Calculated properties

orthorhombic MoCr₂Ir₅ (Fmm2) / r2SCAN / energy above hull: 36 meV/atom / cohesive energy: 6.30 eV/atom / states at Fermi level: 0.54 per eV per atom / unenhanced Sommerfeld coefficient: 10.24 mJ/(mol K²) / density: 17.21 g/cm³ / formation energy with spin-orbit coupling: -0.269 eV/atom
monoclinic Rh₃Ir₄Pt₂ (C2/m) / r2SCAN / energy above hull: 26 meV/atom / cohesive energy: 6.25 eV/atom / states at Fermi level: 1.15 per eV per atom / unenhanced Sommerfeld coefficient: 24.39 mJ/(mol K²) / density: 18.97 g/cm³ / formation energy with spin-orbit coupling: -0.016 eV/atom
monoclinic Sr₃Mg₂Cu₄ (C2/m) / r2SCAN / energy above hull: 64 meV/atom / cohesive energy: 2.74 eV/atom / states at Fermi level: 0.50 per eV per atom / unenhanced Sommerfeld coefficient: 10.53 mJ/(mol K²) / density: 4.21 g/cm³
tetragonal Ba₂MgZn₄Al₃ (P4̄m2) / r2SCAN / energy above hull: 35 meV/atom / cohesive energy: 2.47 eV/atom / states at Fermi level: 0.45 per eV per atom / unenhanced Sommerfeld coefficient: 10.6 mJ/(mol K²) / density: 4.58 g/cm³
tetragonal La₅Mg₄Ag₄ (I4/m) / r2SCAN / energy above hull: 47 meV/atom / cohesive energy: 3.12 eV/atom / states at Fermi level: 1.01 per eV per atom / unenhanced Sommerfeld coefficient: 30.9 mJ/(mol K²) / density: 5.74 g/cm³
ScRh4Zn8 (I4/mmm) / r2SCAN / energy above hull: 89 meV/atom / cohesive energy: 3.32 eV/atom / states at Fermi level: 0.34 per eV per atom / unenhanced Sommerfeld coefficient: 10.4 mJ/(mol K²) / density: 8.31 g/cm³
tetragonal BaCuGa₃ (I4mm) / r2SCAN / energy above hull: 46 meV/atom / cohesive energy: 3.28 eV/atom / states at Fermi level: 0.40 per eV per atom / unenhanced Sommerfeld coefficient: 4.65 mJ/(mol K²) / density: 6.40 g/cm³
tetragonal SrCoIrGe₂ (I4̄m2) / r2SCAN / energy above hull: 12 meV/atom / cohesive energy: 4.81 eV/atom / states at Fermi level: 0.28 per eV per atom / unenhanced Sommerfeld coefficient: 3.30 mJ/(mol K²) / density: 8.75 g/cm³ / formation energy with spin-orbit coupling: -0.522 eV/atom
monoclinic Na₂CeHfSe₄ (P2/m) / r2SCAN+rVV10 / energy above hull: 69 meV/atom / cohesive energy: 4.66 eV/atom / states at Fermi level: 0.42 per eV per atom / unenhanced Sommerfeld coefficient: 7.84 mJ/(mol K²) / density: 5.77 g/cm³ / formation energy with spin-orbit coupling: -1.647 eV/atom
TaRuRhGe (I-4m2) / r2SCAN / energy above hull: 50 meV/atom / cohesive energy: 6.37 eV/atom / states at Fermi level: 0.21 per eV per atom / unenhanced Sommerfeld coefficient: 1.92 mJ/(mol K²) / density: 12.93 g/cm³ / formation energy with spin-orbit coupling: -0.482 eV/atom
rhombohedral ScIn₂Se₄ (R3̄m) / r2SCAN+rVV10 / energy above hull: 107 meV/atom / cohesive energy: 3.93 eV/atom / states at Fermi level: 0.53 per eV per atom / unenhanced Sommerfeld coefficient: 8.68 mJ/(mol K²) / density: 5.12 g/cm³
hexagonal Y₆RuSn₂ (P6̄2m) / r2SCAN / energy above hull: 44 meV/atom / cohesive energy: 4.77 eV/atom / states at Fermi level: 0.47 per eV per atom / unenhanced Sommerfeld coefficient: 9.90 mJ/(mol K²) / density: 5.81 g/cm³ / formation energy with spin-orbit coupling: -0.598 eV/atom
Ca3Ni2Pd6Pt (R-3m) / r2SCAN / energy above hull: 68 meV/atom / cohesive energy: 4.34 eV/atom / states at Fermi level: 0.52 per eV per atom / unenhanced Sommerfeld coefficient: 14.6 mJ/(mol K²) / density: 8.44 g/cm³ / formation energy with spin-orbit coupling: -0.515 eV/atom
tetragonal Ru₂PdPt₉ (P4/mmm) / r2SCAN / energy above hull: 27 meV/atom / cohesive energy: 5.65 eV/atom / states at Fermi level: 1.22 per eV per atom / unenhanced Sommerfeld coefficient: 34.6 mJ/(mol K²) / density: 18.91 g/cm³ / formation energy with spin-orbit coupling: 0.007 eV/atom
V6Ga2C (I4/mmm) / r2SCAN / energy above hull: 62 meV/atom / cohesive energy: 4.93 eV/atom / states at Fermi level: 0.42 per eV per atom / unenhanced Sommerfeld coefficient: 9.00 mJ/(mol K²) / density: 6.59 g/cm³
orthorhombic Ir₂AgZn₃ (Cmmm) / r2SCAN / energy above hull: 38 meV/atom / cohesive energy: 3.78 eV/atom / states at Fermi level: 0.18 per eV per atom / unenhanced Sommerfeld coefficient: 2.52 mJ/(mol K²) / density: 13.58 g/cm³ / formation energy with spin-orbit coupling: -0.175 eV/atom